Calculated properties

Crystal & Symmetry & Theory & Result & experiment \\
\hline
monoclinic Tl$_{2}$CS$_{3}$ & C2/c, No. 15 & a learned potential, harmonic, at constant volume, without any electrons' part, on a structure that the potential relaxed and DFT didn't & harmonic heat capacity at 298 K by a learned potential 126.6 J/(mol K) & Tl2CS3 (phase not stated): heat capacity 136.5 J/(mol K) (298 K) \\
tetragonal V$_{2}$CrIr$_{2}$CuGa$_{2}$ & P$\bar{4}$m2, No. 115 & PBEsol+DMFT & electronic heat capacity coefficient γ 14.768 mJ/(mol K²) & - \\
orthorhombic Co$_{2}$NiRh$_{3}$ & Cmmm, No. 65 & r2SCAN & energy above hull 42 meV/atom; cohesive energy 5.05 eV/atom; states at Fermi level 0.94 per eV per atom; unenhanced Sommerfeld coefficient 13.26 mJ/(mol K²); density 10.65 g/cm³ & - \\
orthorhombic LaInGe & Cmcm, No. 63 & r2SCAN & energy above hull 20 meV/atom; cohesive energy 4.14 eV/atom; states at Fermi level 0.30 per eV per atom; unenhanced Sommerfeld coefficient 2.10 mJ/(mol K²); density 6.49 g/cm³ & - \\